First-principles data

C₁₆H₆O₈Zn₂ in C2/c, no. 15 was studied in r2SCAN+rVV10, where its distance to the convex hull equals 199 meV/atom, its cohesive energy of the solid equals 5.64 eV per atom and its ρ equals 2.08 g/cm³.

Within r2SCAN+D3(BJ), CdPt₅Pd₂ in I4/mmm, no. 139 is found to have an atomic volume of 15 Å3/atom.

Within GGA-PBEsol, Ag₂SeO₄ in Fddd, no. 70 (same cell size and shape as Ag₂SO₄) is found to have a calculated minimum direct energy gap of 0.570 eV.

An electron trapped by its own lattice distortion in MgSeO₄ in Cmcm, no. 63 was studied in r²SCAN, where its energy gain of the trapped state over the delocalized state equals 0.80 eV, its trap level below the conduction band edge equals 2.91 eV, its lattice deformation energy equals 2.11 eV and its hopping barrier equals 0.77 eV.

Within r²SCAN, Sr2IrPdIn4 in Amm2 is found to have a shear modulus G of 28.3 GPa, a modulus of elasticity in tension of 72.8 GPa, a Poisson's ratio σ of 0.28, a ρ of 7.91 g/cm³, a bulk modulus under hydrostatic loading of 53.0 GPa and an elastic anisotropy index Aᵁ of 0.94.

Valence-band holes in DyAlO₃ perovskite was studied in r2SCAN with spin–orbit coupling, where its S (600 K, doping 1e+18 cm⁻³) equals 789 μV K⁻¹, its S (600 K, doping 1e+19 cm⁻³) equals 590 μV K⁻¹, its S (600 K, doping 1e+20 cm⁻³) equals 394 μV K⁻¹ and its S (600 K, doping 1e+21 cm⁻³) equals 212 μV K⁻¹.

Within r²SCAN, YZrMo4 in F-43m is found to have a real permittivity ε′ at 633 nm of -4.2 and an ε2 at 633 nm of 38.

Within r2SCAN with spin–orbit coupling, Li₃LaBi₂ in P3̄m1, no. 164 (remark: The undoped crystal's own electrons and holes change the coefficient by 10 μV/K or more up to 10¹⁹ per cm³ at 300 K, up to 10²⁰ at 600 K and up to 10²⁰ at 900 K, and the second set's often at heavier doping and lower temperature too. Those values, of which some even have their sign reversed, hang on the overlap, and on giving electrons and holes the same relaxation time. r2SCAN can close a real gap. HSE06 gives these bands no gap) is found to have an intrinsic σ/τ along the a axis at 300 K of 1.9 ×10¹⁸ per Ω m s, an intrinsic σ/τ along the a axis at 600 K of 5.4 ×10¹⁸ per Ω m s, an intrinsic σ/τ along the a axis at 900 K of 10 ×10¹⁸ per Ω m s, a relaxation-time-normalized electrical conductivity of the undoped crystal parallel to the c axis at 300 K of 2.4 ×10¹⁸ per Ω m s, a relaxation-time-normalized electrical conductivity of the undoped crystal parallel to the c axis at 600 K of 5.7 ×10¹⁸ per Ω m s and a relaxation-time-normalized electrical conductivity of the undoped crystal parallel to the c axis at 900 K of 9.5 ×10¹⁸ per Ω m s.

Au₄Si in Im3̄m, no. 229 was studied in r²SCAN, where its CIE L* equals 85, its color coordinate a* equals 0.00, its CIELAB b* (+ yellow, − blue) equals -3 and its CIELAB chroma equals 3.

Within r²SCAN, ZrCr₂Al₅ in I4/mmm, no. 139 is found to have a formation energy of -0.3 eV per atom.

Within r2SCAN+rVV10, NaLiNbBr₆ in P3̄1c, no. 163 is found to have a Li quadrupolar coupling constant CQ (absolute value) of 0.011 MHz, a highest ν_NQR(Li) of 0.006 MHz, an electric field gradient (EFG) Vzz at niobium nuclei of 13.3 ×10²¹ V/m², a Nb quadrupolar asymmetry parameter ηQ of 0.07, a Nb quadrupolar coupling constant CQ (absolute value) of 103 MHz and a highest ν_NQR(Nb) of 17.2 MHz.

Within r²SCAN, AgZn₄ in Immm, no. 71 is found to have a real permittivity ε′ at 633 nm of -29 and an ε2 at 633 nm of 17.

Within GGA-PBEsol, Zr₄AuAg(110) surface in P4/mmm, no. 123 (6.9-Å-thick slab) is found to have a vacuum work function of 3.8 eV.

Within GGA-PBEsol, Ga₂O₃ in R3m, no. 160 is found to have a minimum optical phonon frequency ω_min at the Γ point (imaginary modes negative) of 125.7 cm-1, an isotropic average of the lattice thermal conductivity tensor at 300 K of 7.572 W/mK, a lattice contribution to the thermal conductivity normal to the c axis at 300 K of 7.599 W/mK, a c-axis component of the lattice thermal conductivity tensor at 300 K of 7.519 W/mK and a κl,avg (300 K, no isotope scattering) of 7.609 W/mK. When Ga2O3 (β, C2/m) is measured, the thermal conductivity is 21 W/(m K) and the thermal conductivity is 0.2 W/(cm K), or 20 W/(m K).

Within r²SCAN, Y₄CoAg in C2/c, no. 15 is found to have a ⟨V_Bader⟩(Y) of 21.7 Å^3, a ⟨V_Bader⟩(Co) of 29.1 Å^3 and a ⟨V_Bader⟩(Ag) of 40.7 Å^3.

Within HSE03, AgGa₂Zn₅ in I4/mmm, no. 139 is found to have an atomic volume of 16 Å3/atom.